DFT results

* GaAl3P4 (P-43m): r2SCAN meta-GGA vibrational entropy at 50 K 9.6 J/(mol K), vibrational entropy at 100 K 40.8 J/(mol K), vibrational entropy at 200 K 112.0 J/(mol K), vibrational entropy at 298 K 172.8 J/(mol K), vibrational entropy at 600 K 299.2 J/(mol K), vibrational entropy at 1000 K 397.6 J/(mol K)